Computed values

formula  symmetry  theory  result
Rb2GeS3  C2/m, #12  r2SCAN  shear modulus 5 GPa; elastic modulus (E) 15 GPa
Sc3TeSe2  Immm  r2SCAN  shear modulus 39.5 GPa; elastic modulus (E) 102 GPa; lateral contraction ratio ν 0.29; ρ 5.26 g/cm^3; bulk modulus 78.8 GPa; Ranganathan–Ostoja-Starzewski anisotropy index 2.0
Cd2TiF6  R-3, #148  r2SCAN+U  shear modulus 8 GPa; elastic modulus (E) 19 GPa
Sr3CuMnO6  C2/c, #15  r2SCAN+U  shear modulus 63.8 GPa; elastic modulus (E) 161 GPa; lateral contraction ratio ν 0.26; ρ 5.46 g/cm^3; bulk modulus 111 GPa; Ranganathan–Ostoja-Starzewski anisotropy index 0.28
La4Pt3Si  Pmm2, #25  r2SCAN  shear modulus 19.7 GPa; elastic modulus (E) 54.7 GPa; lateral contraction ratio ν 0.39; ρ 9.44 g/cm^3; bulk modulus 81.7 GPa; Ranganathan–Ostoja-Starzewski anisotropy index 0.98
B2 MnNi  Pm-3m  r2SCAN  shear modulus 69.7 GPa; elastic modulus (E) 181 GPa; lateral contraction ratio ν 0.30; ρ 7.57 g/cm^3; bulk modulus 151 GPa; Ranganathan–Ostoja-Starzewski anisotropy index 3.1
Ba2SrAg3  P4/mmm  r2SCAN  shear modulus 12.7 GPa; elastic modulus (E) 33.0 GPa; lateral contraction ratio ν 0.30; ρ 5.84 g/cm^3; bulk modulus 27.2 GPa; Ranganathan–Ostoja-Starzewski anisotropy index 0.00
RbK(OH)2  I4/m, #87  r2SCAN+rVV10  shear modulus 12 GPa; elastic modulus (E) 31 GPa
Mn3Si  Pm-3m, #221  r2SCAN  shear modulus 101 GPa; elastic modulus (E) 245 GPa
HgCd2Te3  Cc, #9  r2SCAN+rVV10  shear modulus 13.5 GPa; elastic modulus (E) 36.6 GPa; lateral contraction ratio ν 0.36; ρ 6.46 g/cm^3; bulk modulus 42.8 GPa; Ranganathan–Ostoja-Starzewski anisotropy index 1.1
Mg5Rh2Pd  Immm, #71  LDA  shear modulus 48 GPa; elastic modulus (E) 124 GPa
Ag2ZnGa3  C2/m, #12  r2SCAN  shear modulus 15.8 GPa; elastic modulus (E) 44.5 GPa; lateral contraction ratio ν 0.41; ρ 8.11 g/cm^3; bulk modulus 79.3 GPa; Ranganathan–Ostoja-Starzewski anisotropy index 7.1
MgSnBi2  I-42d, #122  r2SCAN+rVV10  shear modulus 13 GPa; elastic modulus (E) 36 GPa
Co3InN  Pm-3m  r2SCAN  shear modulus 106 GPa; elastic modulus (E) 272 GPa
Sc3ZnC  Pm-3m, #221  r2SCAN  shear modulus 74.2 GPa; elastic modulus (E) 178 GPa; lateral contraction ratio ν 0.20; ρ 3.89 g/cm^3; bulk modulus 99.7 GPa; Ranganathan–Ostoja-Starzewski anisotropy index 0.02
CoNiPtSi6  Imm2  r2SCAN  shear modulus 64 GPa; elastic modulus (E) 170 GPa
LiTi3Cu2  P4/nmm, #129  r2SCAN+rVV10  shear modulus 37 GPa; elastic modulus (E) 93 GPa
WMoTeSe2S  P3m1, #156  r2SCAN+rVV10  shear modulus 35.4 GPa; elastic modulus (E) 86.4 GPa; lateral contraction ratio ν 0.22; ρ 7.83 g/cm^3; bulk modulus 39.9 GPa; Ranganathan–Ostoja-Starzewski anisotropy index 3.7
Ga3Te3I  Pnma, #62  r2SCAN+rVV10  shear modulus 11.6 GPa; elastic modulus (E) 28.8 GPa; lateral contraction ratio ν 0.24; ρ 5.31 g/cm^3; bulk modulus 17.0 GPa; Ranganathan–Ostoja-Starzewski anisotropy index 1.1
AgFe2Cl6  C2, #5  r2SCAN+U+rVV10  shear modulus 6 GPa; elastic modulus (E) 17 GPa
Tl2Te  P-3m1, #164  r2SCAN+rVV10  shear modulus 12 GPa; elastic modulus (E) 31 GPa
Ni12Sn3As  P4/mmm, #123  r2SCAN  shear modulus 85.4 GPa; elastic modulus (E) 223 GPa; lateral contraction ratio ν 0.31; ρ 9.66 g/cm^3; bulk modulus 191 GPa; Ranganathan–Ostoja-Starzewski anisotropy index 0.22
Sc3RuPd2  P4/mmm  r2SCAN  shear modulus 43.1 GPa; elastic modulus (E) 116 GPa; lateral contraction ratio ν 0.35; ρ 7.19 g/cm^3; bulk modulus 128 GPa; Ranganathan–Ostoja-Starzewski anisotropy index 0.89
Ni4ZnAl  C2/m, #12  r2SCAN  shear modulus 65.4 GPa; elastic modulus (E) 176 GPa; lateral contraction ratio ν 0.34; ρ 8.06 g/cm^3; bulk modulus 188 GPa; Ranganathan–Ostoja-Starzewski anisotropy index 3.2